DFT results

## SrAgIn3 (Cmcm)
r2SCAN results
unscreened plasma energy of free electrons: 5.03 eV
least unscreened plasma energy over polarisations: 4.52 eV
lowest plasmon: 10.67 eV
plasmonic quality −ε1/ε2 at 633 nm: 0.28
sunlight absorbed by an opaque piece: 36 %
daylight through a 10 nm film: 26 %

## Mg3Ag8 (C2/m)
r2SCAN results
unscreened plasma energy of free electrons: 8.01 eV
least unscreened plasma energy over polarisations: 7.58 eV
lowest plasmon: 7.46 eV
plasmonic quality −ε1/ε2 at 633 nm: 6.0
sunlight absorbed by an opaque piece: 14 %
daylight through a 10 nm film: 55 %

## Rb4Zn7As7 (Cmcm)
r2SCAN+rVV10 results
unscreened plasma energy of free electrons: 1.89 eV
least unscreened plasma energy over polarisations: 0.13 eV
lowest plasmon: 11.75 eV
sunlight absorbed by an opaque piece: 70 %
daylight through a 10 nm film: 58 %
width of hyperbolic range: 0.68 eV

## Mo3B (Cmcm)
r2SCAN results
unscreened plasma energy of free electrons: 4.40 eV
least unscreened plasma energy over polarisations: 3.97 eV
sunlight absorbed by an opaque piece: 38 %
daylight through a 10 nm film: 14 %
width of hyperbolic range: 0.00 eV
mean interband ε2 from 800 to 2500 nm: 53

## Nb4GaAlC2 (P-6m2)
r2SCAN results
unscreened plasma energy of free electrons: 4.56 eV
least unscreened plasma energy over polarisations: 2.36 eV
lowest plasmon: 19.29 eV
sunlight absorbed by an opaque piece: 47 %
daylight through a 10 nm film: 27 %
width of hyperbolic range: 0.00 eV

## Cu2TaF8 (P-3m1)
r2SCAN+U results
unscreened plasma energy of free electrons: 1.33 eV
least unscreened plasma energy over polarisations: 0.27 eV
lowest plasmon: 1.38 eV
interband onset: 6.60 eV
width of clear window above plasmon: 5.22 eV
sunlight absorbed by an opaque piece: 87 %

## Ni6Si2P (P-62m)
r2SCAN results
unscreened plasma energy of free electrons: 4.00 eV
least unscreened plasma energy over polarisations: 3.63 eV
lowest plasmon: 21.32 eV
plasmonic quality −ε1/ε2 at 633 nm: 0.14
sunlight absorbed by an opaque piece: 44 %
daylight through a 10 nm film: 22 %

## Pd2Se (C2/c)
r2SCAN results
unscreened plasma energy of free electrons: 4.69 eV
least unscreened plasma energy over polarisations: 4.06 eV
lowest plasmon: 13.69 eV
plasmonic quality −ε1/ε2 at 633 nm: 0.50
sunlight absorbed by an opaque piece: 33 %
daylight through a 10 nm film: 26 %

## Ba2Pd8P (Amm2)
r2SCAN results
unscreened plasma energy of free electrons: 2.88 eV
least unscreened plasma energy over polarisations: 1.71 eV
lowest plasmon: 23.15 eV
sunlight absorbed by an opaque piece: 45 %
daylight through a 10 nm film: 26 %
width of hyperbolic range: 0.00 eV

## Sc2MgFeC (P4/mmm)
r2SCAN results
unscreened plasma energy of free electrons: 2.14 eV
least unscreened plasma energy over polarisations: 2.03 eV
lowest plasmon: 14.19 eV
sunlight absorbed by an opaque piece: 49 %
daylight through a 10 nm film: 31 %
width of hyperbolic range: 0.00 eV

## Sr2YPd4Ge3 (P-4m2)
r2SCAN results
unscreened plasma energy of free electrons: 3.48 eV
least unscreened plasma energy over polarisations: 2.37 eV
lowest plasmon: 12.99 eV
plasmonic quality −ε1/ε2 at 633 nm: 0.38
sunlight absorbed by an opaque piece: 44 %
daylight through a 10 nm film: 41 %

## Ca3Rh2Pt2Ge4 (Immm)
r2SCAN results
unscreened plasma energy of free electrons: 3.16 eV
least unscreened plasma energy over polarisations: 2.43 eV
lowest plasmon: 15.16 eV
plasmonic quality −ε1/ε2 at 633 nm: 0.24
sunlight absorbed by an opaque piece: 44 %
daylight through a 10 nm film: 33 %

## BaMg11Pd (C2/m)
r2SCAN results
unscreened plasma energy of free electrons: 4.29 eV
least unscreened plasma energy over polarisations: 3.96 eV
lowest plasmon: 10.22 eV
plasmonic quality −ε1/ε2 at 633 nm: 1.3
sunlight absorbed by an opaque piece: 22 %
daylight through a 10 nm film: 27 %

## TiV3C (Pnma)
r2SCAN results
unscreened plasma energy of free electrons: 2.81 eV
least unscreened plasma energy over polarisations: 1.62 eV
lowest plasmon: 15.34 eV
sunlight absorbed by an opaque piece: 41 %
daylight through a 10 nm film: 20 %
width of hyperbolic range: 0.00 eV

## Mg2ZrIr3 (Cmmm)
r2SCAN results
unscreened plasma energy of free electrons: 5.63 eV
least unscreened plasma energy over polarisations: 5.56 eV
lowest plasmon: 15.85 eV
plasmonic quality −ε1/ε2 at 633 nm: 0.19
sunlight absorbed by an opaque piece: 41 %
daylight through a 10 nm film: 27 %

## LuRu3B2 (P6/mmm)
r2SCAN results
unscreened plasma energy of free electrons: 4.53 eV
least unscreened plasma energy over polarisations: 3.84 eV
lowest plasmon: 10.75 eV
plasmonic quality −ε1/ε2 at 633 nm: 0.17
sunlight absorbed by an opaque piece: 38 %
daylight through a 10 nm film: 32 %

## BaAg2ZnIn (Imm2)
r2SCAN results
unscreened plasma energy of free electrons: 4.88 eV
least unscreened plasma energy over polarisations: 3.85 eV
lowest plasmon: 9.11 eV
plasmonic quality −ε1/ε2 at 633 nm: 1.1
sunlight absorbed by an opaque piece: 31 %
daylight through a 10 nm film: 35 %

## Sr4YTi3O12 (Im-3m)
r2SCAN results
unscreened plasma energy of free electrons: 1.48 eV
lowest plasmon: 0.77 eV
width of clear window above plasmon: 2.73 eV
sunlight absorbed by an opaque piece: 86 %
daylight through a 10 nm film: 95 %
mean interband ε2 from 800 to 2500 nm: 0.68

## La2AgAu (P21/m)
r2SCAN results
unscreened plasma energy of free electrons: 2.56 eV
least unscreened plasma energy over polarisations: 2.36 eV
lowest plasmon: 10.97 eV
plasmonic quality −ε1/ε2 at 633 nm: 0.61
sunlight absorbed by an opaque piece: 38 %
daylight through a 10 nm film: 37 %

## Sc2GeP (R-3m)
r2SCAN results
unscreened plasma energy of free electrons: 4.19 eV
least unscreened plasma energy over polarisations: 2.46 eV
lowest plasmon: 16.84 eV
interband onset: 0.34 eV
sunlight absorbed by an opaque piece: 49 %
daylight through a 10 nm film: 32 %

## SrMgCu2 (Pmmn)
r2SCAN results
unscreened plasma energy of free electrons: 5.30 eV
least unscreened plasma energy over polarisations: 3.29 eV
lowest plasmon: 9.31 eV
plasmonic quality −ε1/ε2 at 633 nm: 1.5
sunlight absorbed by an opaque piece: 27 %
daylight through a 10 nm film: 46 %

## CaPdPt2Si2 (P-3m1)
r2SCAN results
unscreened plasma energy of free electrons: 6.00 eV
least unscreened plasma energy over polarisations: 2.61 eV
lowest plasmon: 17.52 eV
plasmonic quality −ε1/ε2 at 633 nm: 0.56
sunlight absorbed by an opaque piece: 37 %

## YHfPd6 (P4/mmm)
r2SCAN results
unscreened plasma energy of free electrons: 3.94 eV
least unscreened plasma energy over polarisations: 3.87 eV
lowest plasmon: 9.38 eV
sunlight absorbed by an opaque piece: 49 %
daylight through a 10 nm film: 11 %
width of hyperbolic range: 0.00 eV

## BaSnBi (Cmcm)
r2SCAN+rVV10 results
unscreened plasma energy of free electrons: 3.41 eV
least unscreened plasma energy over polarisations: 1.74 eV
lowest plasmon: 10.92 eV
plasmonic quality −ε1/ε2 at 633 nm: 0.04
sunlight absorbed by an opaque piece: 43 %

## Ni2AlSi3 (C2221)
r2SCAN results
unscreened plasma energy of free electrons: 4.73 eV
least unscreened plasma energy over polarisations: 3.35 eV
lowest plasmon: 19.79 eV
sunlight absorbed by an opaque piece: 48 %
daylight through a 10 nm film: 24 %
width of hyperbolic range: 0.00 eV

## LaOs4B4 (P42/n)
r2SCAN results
unscreened plasma energy of free electrons: 2.11 eV
least unscreened plasma energy over polarisations: 1.96 eV
lowest plasmon: 17.68 eV
sunlight absorbed by an opaque piece: 52 %
daylight through a 10 nm film: 21 %
width of hyperbolic range: 0.00 eV

## Y2ScRh5Si2 (P4/mbm)
r2SCAN results
unscreened plasma energy of free electrons: 3.89 eV
least unscreened plasma energy over polarisations: 1.59 eV
lowest plasmon: 16.98 eV
sunlight absorbed by an opaque piece: 44 %
daylight through a 10 nm film: 37 %
width of hyperbolic range: 0.00 eV

## Mg2Zr2Pd3 (R3m)
r2SCAN results
unscreened plasma energy of free electrons: 2.21 eV
least unscreened plasma energy over polarisations: 2.14 eV
lowest plasmon: 12.90 eV
plasmonic quality −ε1/ε2 at 633 nm: 0.00
sunlight absorbed by an opaque piece: 43 %
daylight through a 10 nm film: 30 %

## Sc2TiAl9 (P4/mmm)
r2SCAN results
unscreened plasma energy of free electrons: 5.12 eV
least unscreened plasma energy over polarisations: 5.06 eV
lowest plasmon: 15.91 eV
sunlight absorbed by an opaque piece: 41 %
daylight through a 10 nm film: 16 %
width of hyperbolic range: 0.00 eV